Simulation summary

| formula | space group | case | functional | remark | result |
|---|---|---|---|---|---|
| TaW$_2$ | Cmcm | - | DFT-r2SCAN | - | field gradient Vzz (Ta) -1.42 ×10²¹ V/m²; field gradient's asymmetry (Ta) 0.95; quadrupole coupling size (Ta) 109 MHz; highest NQR line (Ta) 21.0 MHz |
| Am6MoO12 | R-3 | - | DFT-r2SCAN | - | electrons per atom (filled shells, Am 6d) 1.1; band centre from the Fermi level (filled shells, Am 6d) -4.88 eV; electrons per atom (filled shells, Am 5f) 6.2; band centre from the Fermi level (filled shells, Am 5f) -1.03 eV; electrons per atom (filled shells, Mo 4d) 3.4; band centre from the Fermi level (filled shells, Mo 4d) -6.06 eV |
| Cs2UCl2F4 | C2/m, monoclinic | - | r2SCAN+U | - | energy above hull 55 meV/atom; density 4.41 g/cm³ |
| Zn$_2$Sc$_3$InO$_8$ | R-3m | - | DFT-r2SCAN | - | static dielectric constant 14.2 |
| CaYNi$_2$ | R3m | - | r2SCAN+rVV10 | - | magnetisation 0.072 T; spin polarisation at Fermi level 15 % |
| ZnCu$_2$In$_2$S$_5$ | P1 | - | DFT-r2SCAN | - | density 4.625 g/cm³; mean distance to the nearest neighbour 2.333 Å; lattice constant a 6.731 Å; lattice constant b 6.732 Å; lattice constant c 10.33 Å; mean distance from the Zn site to its 4 nearest neighbours 2.349 Å |
| Sr2PdSn6 | Amm2 | - | DFT-r2SCAN | - | mean Bader charge (Sr) 1.38 e; mean Bader charge (Pd) -0.95 e; mean Bader charge (Sn) -0.30 e |
| Cd$_3$BeS$_4$ | P-43m | Li substituting for Be, at the allowed chemical potentials that minimize its formation energy | r2SCAN with HSE06 band edges | further charges may be stable | formation energy with Fermi level in mid gap 0.02 eV |
| Mo$_3$Co$_3$N | Fd-3m | - | DFT-r2SCAN | - | site moments (Mo) 0.14 μB |
| rhombohedral bismuth selenide | R-3m | electrons as charge carriers | r2SCAN + spin-orbit coupling | The undoped crystal's own electrons and holes change the coefficient by 10 μV/K or more up to 10¹⁸ per cm³ at 300 K, up to 10¹⁹ at 600 K and up to 10¹⁹ at 900 K, and the second set's often at heavier doping and lower temperature too. Those values hang on the gap, and on giving electrons and holes the same relaxation time. r2SCAN usually makes a gap too narrow. HSE06 gives these bands a gap of 0.09 eV | highest power factor over relaxation time (with a coefficient of at least 100 microvolt per K, 300 K) 1.6 ×10¹⁰ W/(m K² s); highest power factor over relaxation time (with a coefficient of at least 100 microvolt per K, 600 K) 6.7 ×10¹⁰ W/(m K² s) |
| La$_2$InO$_2$ | I4/mmm | - | DFT-r2SCAN | - | energy above hull 20 meV/atom; cohesive energy 5.85 eV/atom; density 5.93 g/cm³ |
| LuScTa2O8 | P2 | - | WC | - | calculated widest gap near the Fermi level 4.072 eV; calculated gap between filled and empty levels 4.072 eV |
| Ti$_3$GeO$_7$ | P2$_1$/m | - | r2SCAN+U | - | nearest neighbours (Ti–O) 1.76 Å; nearest neighbours (Ge–O) 1.85 Å |
| KCaCl$_3$ (potassium calcium chloride) | Cmcm | - | r2SCAN+rVV10 shifted to the HSE06 gap | - | onset of direct absorption at 1 per μm 7.10 eV; calculated onset above band gap 0.23 eV; onset of direct absorption at 10 per μm 7.65 eV; direct absorption at 589 nm 0.00 per μm; efficiency of an ideal solar cell 0.5 μm thick by direct absorption 0.0 % |
| Ca$_2$RhSbO$_6$ | P2$_1$/c | - | r2SCAN shifted to the HSE06 gap | - | refractive index at 589 nm (at 3° from a) 2.33; refractive index at 589 nm (nearly perpendicular to the ab plane) 2.34; refractive index at 589 nm (along b) 2.36 |
| RbHg$_2$O$_2$ | C2/m | - | DFT-r2SCAN | - | formation energy -0.69 eV per atom |